Computed values

We ran r2SCAN on SnPd₂CaSb in P4/nmm and found that its wavelength (dip in reflectance) is 440 nm and its reflectance (dip in reflectance) is 23 %.

We ran r2SCAN on InNbTiC in P-6m2 and found that its wavelength (dip in reflectance) is 620 nm and its reflectance (dip in reflectance) is 46 %.

When Fe₂B₃ in P6₃/mmc is calculated with r2SCAN, the wavelength (dip in reflectance) is 430 nm and the reflectance (dip in reflectance) is 43 %.

When Sc2WSi2 in P4/mbm is calculated with r2SCAN, the wavelength (dip in reflectance) is 700 nm and the reflectance (dip in reflectance) is 44 %.

When RuMo₂V₃ in P4/mmm is calculated with r2SCAN, the wavelength (dip in reflectance) is 400 nm and the reflectance (dip in reflectance) is 59 %.

We ran r2SCAN on ThAsSe in P4/nmm and found that its wavelength (dip in reflectance) is 570 nm and its reflectance (dip in reflectance) is 24 %.

When SrIr3Sn2 in P6/mmm is calculated with r2SCAN, the wavelength (dip in reflectance) is 680 nm and the reflectance (dip in reflectance) is 57 %.

When Pt₃PdMo₂ in Pmm2 is calculated with r2SCAN, the wavelength (dip in reflectance) is 700 nm and the reflectance (dip in reflectance) is 60 %.

When V₂P in P-62m is calculated with r2SCAN, the wavelength (dip in reflectance) is 500 nm and the reflectance (dip in reflectance) is 56 %.

We ran r2SCAN on Ca3AgAl3Ge2 in P-62m and found that its wavelength (dip in reflectance) is 700 nm and its reflectance (dip in reflectance) is 49 %.

When Pd6Ag2S in Fm-3m is calculated with r2SCAN, the wavelength (dip in reflectance) is 530 nm and the reflectance (dip in reflectance) is 41 %.

When Cu₆YLa₂ in P6/mmm is calculated with r2SCAN, the wavelength (dip in reflectance) is 490 nm and the reflectance (dip in reflectance) is 40 %.

When Sn₃Au₄MgCa₂ in P-4m2 is calculated with r2SCAN, the wavelength (dip in reflectance) is 540 nm and the reflectance (dip in reflectance) is 49 %.

We ran r2SCAN on Ga₂Cu₂PdIrTi₂ in P-4m2 and found that its wavelength (dip in reflectance) is 470 nm and its reflectance (dip in reflectance) is 41 %.

We ran r2SCAN on Ag₂PdLa₂ in Amm2 and found that its wavelength (dip in reflectance) is 450 nm and its reflectance (dip in reflectance) is 39 %.

When AlGaNb₄C₂ in P-6m2 is calculated with r2SCAN, the wavelength (dip in reflectance) is 470 nm and the reflectance (dip in reflectance) is 44 %.

When GaInMg₂Sr in I4mm is calculated with r2SCAN, the wavelength (dip in reflectance) is 440 nm and the reflectance (dip in reflectance) is 39 %.

We ran r2SCAN on AgYAs₂ in I4/mmm and found that its wavelength (dip in reflectance) is 480 nm and its reflectance (dip in reflectance) is 41 %.

When ScCu4Zn8 in I4/mmm is calculated with r2SCAN, the wavelength (dip in reflectance) is 480 nm and the reflectance (dip in reflectance) is 49 %.

When AlZnAuCu₂ in P2₁/m is calculated with r2SCAN, the wavelength (dip in reflectance) is 400 nm and the reflectance (dip in reflectance) is 45 %.

When GaIr₅Zr₂ in Pbam is calculated with r2SCAN, the wavelength (dip in reflectance) is 660 nm and the reflectance (dip in reflectance) is 50 %.

We ran r2SCAN on Ba3SrZn4 in P4/mmm and found that its wavelength (dip in reflectance) is 660 nm and its reflectance (dip in reflectance) is 54 %.

We ran r2SCAN on SnAuSr in C2/m and found that its wavelength (dip in reflectance) is 740 nm and its reflectance (dip in reflectance) is 49 %.

When Co2HfGa in Fm-3m is calculated with r2SCAN, the wavelength (dip in reflectance) is 540 nm and the reflectance (dip in reflectance) is 44 %.